With r²SCAN, we obtain for monoclinic Ir2Co5 [C2/m] a largest atom-resolved magnetic moment of 2.09 μ_B, a μ_0M_s of 1.59 T, a magnitude of the spin polarisation P at the Fermi energy of 65 % and an energy of the lowest non-ferromagnetic order relative to the ferromagnetic state of 102 meV per magnetic atom.
Calculations on Sr2PrCu2GaO7 [Ima2] with r²SCAN yield a mean combined spin moment of each Cu atom and the polarization it induces of 0.64 μ_B.
Calculations on rhombohedral GaBiNa2Br6 [R3] with r2SCAN+rVV10 yield a CBM effective mass of 1.00 m_0.
Calculations on triclinic KHC4O4Cl2 [P1] with HSE yield a calculated direct gap E_g^dir of 4.43 eV and a calculated band gap in the presence of spin-orbit coupling of 4.43 eV.
Calculations on monoclinic MgAtBr [C2/m] with r2SCAN+rVV10 yield a m*_h,b of 0.26 m_0, a hole effective mass at 22° from the normal to the ab plane of 11 m_0 and a m_h* along [10−1] of 38 m_0.
With r²SCAN, we obtain for monoclinic ZnLa8Si2 [C2/m] an elastic stiffness C11 of 52.0 GPa, an elastic stiffness C12 of 22.4 GPa, an elastic stiffness C13 of 28.0 GPa, an elastic stiffness C22 of 63.4 GPa, an elastic stiffness C23 of 37.1 GPa and an elastic stiffness C33 of 42.4 GPa.
Calculations on a sheet of monoclinic SnZrSe4 [P2/c] (2-layer) with r2SCAN+D3(BJ) yield a cleaving energy of 0.31 J/m^2.
With r2SCAN+U, we obtain for tetragonal TaHfFeO6 [P4_2nm] a mean atoms-in-molecules (AIM) basin volume for Fe of 7.7 Å^3, a mean atoms-in-molecules (AIM) basin volume for Hf of 9.9 Å^3, a mean atoms-in-molecules (AIM) basin volume for Ta of 9.0 Å^3 and a mean atoms-in-molecules (AIM) basin volume for O of 13.0 Å^3.
Calculations on monoclinic PtNbTa3 [P2_1/m] with r²SCAN yield a plasma frequency of 4.14 eV, a Fermi velocity v_F (rms) of 4.24 ×10⁵ m/s, a product of resistivity and mean free path of 13.2 ×10⁻¹⁶ Ω m², a smallest intraband plasma frequency of 3.42 eV, a largest principal value of ω_p of 4.89 eV and a product of bulk resistivity and mean free path (ρ_0λ) along the optimal axis of 9.78 ×10⁻¹⁶ Ω m².
Calculations on the rhombohedral MoS2(0001)/monoclinic La2Si2O7(011) interface with r2SCAN+rVV10 with HSE06 band edges yield a valence band step from the substrate to the film of 0.27 eV and a conduction band step from the substrate to the film of -5.26 eV.
Calculations on ThSi2-type ErSi2 with r²SCAN yield a maximum ρλ over the transport axes of 17.7 ×10⁻¹⁶ Ω m².
Calculations on holes in monoclinic BeAs2 [C2/c] with HSE06+SOC yield a S (600 K, doping 1e+18 cm⁻³) of 498 μV/K, a S (600 K, doping 1e+19 cm⁻³) of 310 μV/K, a S (600 K, doping 1e+20 cm⁻³) of 163 μV/K and a S (600 K, doping 1e+21 cm⁻³) of 66 μV/K.